Crystal & Space group & Method & Result \\
\hline
Ba3SiO & Pnma & r2SCAN+rVV10 & density at 300 K 4.93 g/cm³; static bulk modulus 43 GPa; bulk modulus at 0 K 42 GPa; bulk modulus at 300 K 41 GPa; heat capacity at constant pressure at 300 K 121.0 J/(mol K); specific heat at 300 K 0.266 J/(g K) \\
HfVCS & P6̄m2 & PBEsol+DMFT & electronic heat capacity coefficient γ 6.232 mJ/(mol K²) \\
Rb2GeF6 & P-3m1 & r²SCAN & isochoric heat capacity (50 K) 63.0 J/(mol K); isochoric heat capacity (100 K) 109.8 J/(mol K); isochoric heat capacity (200 K) 163.8 J/(mol K); isochoric heat capacity (298 K) 189.9 J/(mol K); isochoric heat capacity (600 K) 214.2 J/(mol K); isochoric heat capacity (1000 K) 220.5 J/(mol K) \\
Y₂PtGa & P4/mmm & r²SCAN & energy above hull 108 meV/atom; cohesive energy 5.14 eV/atom; states at Fermi level 0.46 per eV per atom; unenhanced Sommerfeld coefficient 4.36 mJ/(mol K²); density 8.39 g/cm³; formation energy with spin-orbit coupling -0.934 eV/atom \\